{"compound": "NaScSe2", "space_group": "Cmmm", "method": "r2SCAN meta-GGA", "calculated density [g/cm^3]": 4.13, "energy relative to the most stable decomposition products [meV per atom]": 34, "cohesive energy (E_coh) [eV per atom]": 4.35}
{"compound": "rock-salt lead monoselenide", "space_group": "#225", "method": "PET-OMAD-S (machine-learned potential)", "polycrystalline P-wave velocity [km s⁻¹]": 3.028, "transverse wave speed cT in a polycrystalline solid [km s⁻¹]": 1.609, "Debye temperature derived from elastic moduli [K]": 175.4, "lab value": "longitudinal speed of sound 3220 m/s (NaCl type), transverse speed of sound 1760 m/s, or 1.76 km/s (NaCl type), Debye temperature 156 K (0 K)"}
{"compound": "In2Mo3O12", "space_group": "C2", "method": "DFT (PBE)", "net magnetization [μB per atom]": 0.00}
{"compound": "barium carbonate", "space_group": "#182", "method": "r2SCAN meta-GGA", "formation energy [eV per atom]": -2.38, "lab value": "BaCO3 (Pnma): formation enthalpy -1198 kJ/mol (298 K)"}